PBEsol+DMFT predicts that Nb3BeTa2 (space group No. 166) has a γ of 13.566 mJ/(mol K²).